Simulation summary

r2SCAN on a learned potential's paths gives diffusion of interstitial Sc in Sc2SbAs (P63/mmc, No. 194) (path: the easiest that leads in all three directions) an activation energy for migration in all three dimensions of 2.64 eV.
r2SCAN on a learned potential's paths gives migration of the La vacancy in La2W3O12 (C2/c, No. 15) (ion charge: 3, path: the easiest that leads in all three directions) an activation energy for migration in all three dimensions of 3.03 eV.
r2SCAN on a learned potential's paths gives migration of the N vacancy in InAlN2 (Pna21, No. 33) (ion charge: -3, path: the easiest that leads in all three directions) an activation energy for migration in all three dimensions of 2.01 eV.
r2SCAN+U on a learned potential's paths gives migration of the O vacancy in monoclinic VO2 (P21/c, No. 14) (ion charge: -2, path: the easiest that leads in all three directions) an activation energy for migration in all three dimensions of 0.64 eV.